| formula | space group | case | method | remark | result |
|---|---|---|---|---|---|
| strontium vanadium oxide (SrV3O7) | Pnma | O 1s level, reference: IrO2, in space group 136 | r²SCAN | - | core-level binding energy shift due to initial-state effects -1.01 eV |
| GdVO3 | Pnma | O 1s core level, reference: IrO2, in space group 136 | r²SCAN | - | core-level binding energy shift due to initial-state effects -0.89 eV |
| HTT NiLa2O4 | - | La 3d level, reference: fcc lanthanum, in space group 225 | r²SCAN | - | core-level binding energy shift due to initial-state effects -1.29 eV |
| barium lanthanum niobium oxide (Ba2LaNbO6) | C2/m | La 3d level, reference: fcc lanthanum, in space group 225 | r²SCAN | - | core-level binding energy shift due to initial-state effects -4.25 eV; final-state screening contribution to the chemical shift 4.19 eV |
| Sr2CuO3 (distrontium copper trioxide) | Immm | Cu 2p level, reference: copper, in space group 225 | r²SCAN | Divalent Cu's line probably comes out about 2 eV too low, so even the shift's sign may be wrong | core-level binding energy shift due to initial-state effects 0.14 eV |